orthorhombic Ba2Ca2ZnCdS6 [No. 38]; GGA-PBEsol; cell volume (24 atoms): 583.1 Å³
cubic Nb2MoOs [No. 216]; r²SCAN; volume of the unit cell (16 atoms): 258.7 Å³; volume per atom: 16.17 Å³
trigonal palladium ditelluride [No. 164]; GGA-PBEsol; volume of the unit cell (Z = 1): 71.23 Å³
ZnHgSTe [P3m1]; Stillinger-Weber (force field); volume of the unit cell: 106.4 Å³; number of atoms in the cell: 4
chalcopyrite magnesium silicon arsenide; AM05; unit cell volume: 375.6 Å³; number of formula units Z: 4
hexagonal LaAuAs [No. 194]; DFT-LDA; volume of the unit cell: 135.8 Å³; number of atoms in the cell: 6
MnFe4B2Ge [I4/mcm]; GGA-PBE; unit cell volume: 327.0 Å³; number of formula units Z: 4; volume per atom: 10.22 Å³
cubic NiGa [No. 198]; GGA-PBEsol; unit-cell volume (Z = 4): 97.20 Å³; volume per atom: 12.15 Å³
orthorhombic Sr2Pt2Sn [No. 43]; r²SCAN; unit cell volume (Z = 8): 1017 Å³
zinc-blende gallium mononitride; GGA-PBEsol; unit cell volume (Z = 4): 90.90 Å³
monoclinic W2SSe2Te [No. 8]; rev-vdW-DF2; volume of the conventional unit cell: 255.5 Å³; number of formula units Z: 2
trigonal SrGaGe [No. 156]; r²SCAN; unit cell volume (Z = 1): 74.88 Å³
trigonal tungsten hemicarbide [No. 162]; r²SCAN; volume of the unit cell (Z = 3): 112.7 Å³; volume per atom: 12.52 Å³
orthorhombic ordered Ba1.5Sr0.5Bi [No. 71]; GGA-PBE; unit cell volume (12 atoms): 541.5 Å³
triclinic NaCaB5O6(OH)6·5H2O [No. 2]; revPBE+D3; unit cell volume: 680.0 Å³; number of atoms in the cell: 80; volume per atom: 8.500 Å³
Gd2BiO2 [I4/mmm]; r²SCAN; volume of the unit cell: 208.4 Å³; number of formula units Z: 2
hexagonal Sc4N2SbTe [No. 187]; vdW-DF2; unit cell volume: 147.1 Å³; number of formula units Z: 1
orthorhombic iron(II) metasilicate [No. 61]; r²SCAN+U+rVV10; volume of the conventional unit cell: 870.4 Å³; number of formula units Z: 16; volume per atom: 10.88 Å³
CoPt3O4 [C2/c]; r²SCAN+U; volume of the conventional unit cell: 376.6 Å³; number of atoms in the cell: 32
tetragonal ZrMoO5 [No. 107]; GGA-PBEsol; volume of the unit cell (14 atoms): 267.9 Å³
monoclinic Sc2CrCo3 [No. 12]; GGA-PBEsol; volume of the conventional unit cell: 159.9 Å³; number of formula units Z: 2
α-TiCr2; HSE12; volume of the conventional unit cell (Z = 8): 309.3 Å³
orthorhombic CaCdFeGaO5 [No. 19]; r²SCAN; unit cell volume: 437.4 Å³; number of atoms in the cell: 36; volume per atom: 12.15 Å³
monoclinic MgZnSbN3 [No. 4]; r²SCAN+rVV10; volume of the unit cell (Z = 2): 157.3 Å³
orthorhombic MgHgSeTe [No. 25]; r²SCAN; conventional cell volume (4 atoms): 124.3 Å³
orthorhombic ordered Hf0.75Ti0.25O2 [No. 38]; GGA-PBE; cell volume V: 265.8 Å³; number of atoms in the cell: 24
paramelaconite (Cu4O3); r²SCAN; unit cell volume: 331.0 Å³; number of formula units Z: 4; volume per atom: 11.82 Å³
triclinic P2S7 [No. 2]; r²SCAN+D4; volume of the unit cell (Z = 2): 435.2 Å³
Pd2NiGa [Pmm2]; GGA-PBE; volume of the conventional unit cell (Z = 1): 56.40 Å³
tetragonal magnesium boronitride [No. 123]; HISS; cell volume V: 73.81 Å³; number of atoms in the cell: 7; volume per atom: 10.54 Å³
orthorhombic Sr2Bi2O7 [No. 74]; r²SCAN+D4; unit cell volume: 661.7 Å³; number of formula units Z: 4
monoclinic BiSbSeTe2 [No. 10]; r²SCAN+D3(BJ); cell volume V: 319.3 Å³; number of atoms in the cell: 10